Ca2Pt3O8 (C2/m) / r²SCAN / rms displacement along one axis at 0 K (Ca) 0.046 Å / rms displacement along one axis at 0 K (Pt) 0.026 Å / rms displacement along one axis at 0 K (O) 0.053 Å
melt-quenched amorphous 50HfO2–24SiO2–15BaO–11TiO2 (mol%) / r²SCAN+rVV10 (remark: a learned potential made the glass) / harmonic heat capacity (100 K) 0.148 J/(g K) / harmonic heat capacity (150 K) 0.214 J/(g K) / harmonic heat capacity (200 K) 0.268 J/(g K) / harmonic heat capacity (250 K) 0.309 J/(g K) / harmonic heat capacity (300 K) 0.340 J/(g K) / harmonic heat capacity (400 K) 0.382 J/(g K)
TiTaWRh (F-43m) / r²SCAN / absorption of a small sphere in water (400 to 700 nm) 7.9 μm²/μm³ / absorption of a small sphere in water (700 to 1350 nm) 3.0 μm²/μm³
ThGe2 (Cmmm) / GGA-PBEsol / shear modulus 52 GPa / Young's modulus 133 GPa